First-principles data

Formula  Space group  Theory  Mean distance between the I site and its first-shell neighbors [Å]
CI3F3Ge  C2/m  HSE06+D3  2.491